Ba2Sc2Te5 in Pnma by PET-MAD, harmonic, on a structure that the potential relaxed and DFT didn't -> lowest optical phonon at Γ (negative if imaginary) by a learned potential 27 cm⁻¹, highest phonon at Γ without the LO shift by a learned potential 255 cm⁻¹, lowest phonon among the waves that double the cell (negative if imaginary) by a learned potential 16 cm⁻¹, most imaginary phonon (negative, or 0 if there is none) by a learned potential 0 cm⁻¹, top of the phonon spectrum by a learned potential 255 cm⁻¹, mean phonon frequency by a learned potential 106 cm⁻¹